Task: estimate the DFT-r2SCAN result for orthorhombic FrAlH2 (Cmcm, #63).
Answer: theoretical least direct gap 1.06 eV, theoretical band gap with spin-orbit coupling 1.06 eV and theoretical least direct gap with spin-orbit coupling 1.06 eV

Q: What does DFT-HSE06 give for rhombohedral HgCd2O3 (R-3m, #166)?
A: The theoretical least direct gap is 1.48 eV and the theoretical band gap with spin-orbit coupling is 1.34 eV.

Q: What does DFT-HSE06 give for monoclinic LaAgSe2 (P21/c, #14)?
A: The theoretical least direct gap is 1.75 eV and the theoretical band gap with spin-orbit coupling is 1.70 eV.

Task: estimate the DFT-HSE06 result for Ge5P6Se5 (Pm).
Answer: theoretical least direct gap 0.91 eV

Q: What does DFT-r2SCAN give for monoclinic Na2Cu2PaSe4 (C2/m, #12)?
A: The theoretical least direct gap is 0.62 eV and the theoretical band gap with spin-orbit coupling is 0.45 eV.

Q: What does DFT-HSE06 give for monoclinic Na3Sr2TaS6 (C2/m, #12)?
A: The theoretical least direct gap is 2.65 eV, the theoretical band gap with spin-orbit coupling is 2.46 eV and the theoretical least direct gap with spin-orbit coupling is 2.61 eV.

Task: estimate the DFT-HSE06 result for monoclinic CoSnBr6 (C2/c, #15).
Answer: theoretical least direct gap 2.91 eV and theoretical band gap with spin-orbit coupling 2.78 eV

Q: What does DFT-HSE06 give for monoclinic K3Ba2PaO6 (C2/m, #12)?
A: The theoretical least direct gap is 4.96 eV, the theoretical band gap with spin-orbit coupling is 4.67 eV and the theoretical least direct gap with spin-orbit coupling is 4.73 eV.

Q: What does DFT-HSE06 give for triclinic Na4WO2N2 (P-1, #2)?
A: The theoretical least direct gap is 3.33 eV, the theoretical band gap with spin-orbit coupling is 3.26 eV and the theoretical least direct gap with spin-orbit coupling is 3.33 eV.

Task: estimate the r²SCAN+U result for Sc2VO5 (P1).
Answer: theoretical least direct gap 0.92 eV

Task: estimate the DFT-HSE06 result for trigonal NaCaUBr6 (P-31c, #163).
Answer: theoretical least direct gap 3.09 eV

Q: What does DFT-HSE06 give for C12H10Br2N2 (P21/c)?
A: The theoretical least direct gap is 3.86 eV and the theoretical band gap with spin-orbit coupling is 3.86 eV.